Computed values

When BiK₂RbCl₆ (space group R3, No. 146) is calculated with r2SCAN+rVV10, the effective mass of holes in the a–b plane is 17 m0 and the hole mass parallel to the c-axis is 15 m0.